YFe2GeSi [I4mm]
functional: DFT-PBEsol
cell volume V (10 atoms): 149.5 Å³
volume per atom: 14.95 Å³

Ta2MoN5 [C2]
functional: DFT-r2SCAN
cell volume V: 390.7 Å³
number of atoms in the cell: 32
volume per atom: 12.21 Å³